First-principles data

- C<sub>4</sub>Cl<sub>2</sub>N<sub>4</sub>S<sub>4</sub> (space group Pbca, no. 61): r2SCAN+rVV10 energy above the ground-state hull 308 meV atom⁻¹, energy of cohesion 4.42 eV atom⁻¹, mass per unit volume 2.13 g/cm³